First-principles data

| Crystal | Symmetry | Functional | Formation energy [eV per atom] |
|---|---|---|---|
| YRh4Sn | No. 216 | DFT (r2SCAN) | -0.5 |